At the hybrid DFT (HSE06) level, amorphous Ge21Si15Se64 (remark: a learned potential made the glass) shows a calculated gap without tail states of 2.405 eV. At the DFT (PBEsol) level, corundum-type In2O3 (#167) ((11-20)-plane biaxial strain: +0.75%) (remark: doubtful) shows a static permittivity of 13.4. According to DFT (LDA), CdInAsS (R3m) (compare: mixture) has a volume in LDA of 25.66 Å³ per atom and a formation energy in LDA of -0.398 eV per atom. According to DFT (PBEsol), SrGeP2 (I-42d) has a bulk modulus of 52 GPa. At the r2SCAN+SOC level, free holes in ordered BaTe0.5Se0.5 (#59) shows a Seebeck coefficient at 300 K (doping 1e+18 per cm³) of 466 μV/K, a Seebeck coefficient at 300 K (doping 1e+19 per cm³) of 278 μV/K, a Seebeck coefficient at 300 K (doping 1e+20 per cm³) of 143 μV/K and a Seebeck coefficient at 300 K (doping 1e+21 per cm³) of 47 μV/K. At the DFT (r2SCAN) level, CrB-type AlHf shows a bulk modulus of 124 GPa. According to DFT (r2SCAN), the (010) surface of SnCd31Se24S8 (#8) has a surface energy of 0.35 J/m². According to DFT (r2SCAN), the (331) surface of full-Heusler AlMnCo2 has a surface energy of 2.55 J/m². At the r2SCAN+rVV10 level, C20H14I2N4O2 (#2) shows an energy above hull of 408 meV/atom, a cohesive energy of 5.04 eV/atom, a density of 2.04 g/cm³ and a formation energy with spin-orbit coupling of 0.075 eV/atom. At the DFT (r2SCAN) level, Ir3WTi4 (#139) shows a density of 13.18 g/cm³, an energy above competing phases of -7 meV/atom, a cohesive energy of 6.81 eV/atom and a states at Fermi level of 0.49 per eV per atom. According to r2SCAN+rVV10, Tl2PbCaSe2Br2 (#160) (superlattice, 2/2 stacking) has a density of 6.374 g/cm³, a mean distance to the nearest neighbour of 3.024 Å, a lattice constant a of 4.287 Å, a lattice constant c of 95.65 Å, a mean distance from Ca to its 6 nearest neighbours of 2.958 Å and a mean distance from Pb to its 6 nearest neighbours of 3.062 Å. At the DFT (PBEsol) level, In5N4As (#44) shows a lowest optical phonon at the zone centre (negative if imaginary) of 55.07 cm⁻¹. At the hybrid DFT (HSE06) level, Na8SF6 (R-3) shows a calculated band gap of 4.17 eV. At the DFT (r2SCAN) level, PdNa2Se2 (#36) shows a bulk modulus of 36 GPa. According to DFT (r2SCAN), TaKAs2 (#122) has a lowest optical phonon at the zone centre (negative if imaginary) of 23.98 cm⁻¹. At the DFT (r2SCAN) level, AlPd5Sc6 (#65) shows an energy of formation of -0.83 eV per atom.